We ran r2SCAN+rVV10 on Eu3 F5 I1 in P-6m2 and found that its unit-cell volume is 156.6 Å³ and its number of formula units Z is 1.
When Cu2 Te3 Ti1 in P21/m is calculated with r2SCAN+D3(BJ), the unit cell volume (Z = 2) is 287.8 Å³ and the volume per atom is 23.98 Å³.
When Sc3IF8 in P4/mmm is calculated with DFT-r2SCAN, the volume of the conventional unit cell (Z = 1) is 224.5 Å³ and the volume per atom is 18.71 Å³.
We ran DFT-r2SCAN on O4 Sr1 V2 in P21/c and found that its unit-cell volume (28 atoms) is 314.2 Å³ and its volume per atom is 11.22 Å³.
We ran PBE+D3(BJ) on O3 Ti1 Zn1 in C2/m and found that its unit-cell volume is 229.7 Å³ and its number of formula units Z is 4.
When Pd1 Sn2 in Fm-3m is calculated with DFT (LDA), the conventional cell volume is 261.7 Å³ and the number of formula units Z is 4.
We ran revPBE on monoclinic HfO2 in P21/c and found that its unit cell volume is 144.4 Å³ and its number of formula units Z is 4.
When S1 Se3 Sr4 in Pmmm is calculated with MACE-MPA-0 (machine-learned potential), the conventional cell volume is 243.5 Å³ and the number of formula units Z is 1.
We ran DFT-PBEsol on Zr6In2N in Fm-3m and found that its volume of the conventional unit cell is 707.5 Å³, its number of atoms in the cell is 36 and its volume per atom is 19.65 Å³.
When Bi1 In1 Se2 in R-3m is calculated with DFT-r2SCAN, the volume of the conventional unit cell (hexagonal axes) is 344.8 Å³, the number of formula units Z is 3 and the volume per atom is 28.73 Å³.
We ran DFT-r2SCAN on ordered W0.375Mo0.625 in Cmm2 and found that its unit-cell volume (16 atoms) is 252.9 Å³.
We ran DFT-r2SCAN on Ba2Co2O5 in P4/mmm and found that its conventional cell volume (9 atoms) is 125.2 Å³.
When Se3 Te1 W2 in C2/m is calculated with PET-MAD-S 1.6+D3(BJ) (machine-learned potential), the cell volume is 526.3 Å³, the number of formula units Z is 4 and the volume per atom is 21.93 Å³.
We ran r2SCAN+rVV10 on N1 S3 Sc4 in Cmmm and found that its cell volume is 255.7 Å³ and its number of formula units Z is 2.
We ran DFT-PBEsol on Al1 Ga6 P1 Sb6 in Imm2 and found that its unit cell volume (28 atoms) is 761.7 Å³.
We ran DFT-r2SCAN on Bi1 C1 Sm3 in Pm-3m and found that its unit cell volume is 127.7 Å³ and its number of formula units Z is 1.
We ran DFT-PBEsol on Pt in Fm-3m and found that its cell volume is 59.94 Å³ and its number of atoms in the cell is 4.
We ran DFT-PBEsol on Al1 K2 O6 Ta1 in I4/mmm and found that its volume of the unit cell (20 atoms) is 237.9 Å³.
When B10 N2 Ti7 in R-3m is calculated with DFT-r2SCAN, the unit cell volume (hexagonal axes) is 498.2 Å³ and the number of atoms in the cell is 57.
When Ba1 Br4 Cu1 K1 in P21/m is calculated with r2SCAN+rVV10, the volume of the unit cell (Z = 2) is 434.3 Å³.
When ordered Ba2Si0.5Ge0.5 in R-3m is calculated with SevenNet-l3i5 (machine-learned potential), the unit-cell volume (hexagonal axes) is 795.7 Å³, the number of atoms in the cell is 18 and the volume per atom is 44.21 Å³.
When Hf1 Pt3 Sn3 Zr2 in Amm2 is calculated with DFT-PBEsol, the unit-cell volume is 349.7 Å³ and the number of formula units Z is 2.
We ran r2SCAN+U on Mn1 O6 Sr1 Tc2 in Pmn21 and found that its unit cell volume is 232.6 Å³, its number of formula units Z is 2 and its volume per atom is 11.63 Å³.
When Bi1 Ga2 O5 in C2/c is calculated with MACE-MPA-0 (machine-learned potential), the volume of the conventional unit cell (32 atoms) is 391.4 Å³.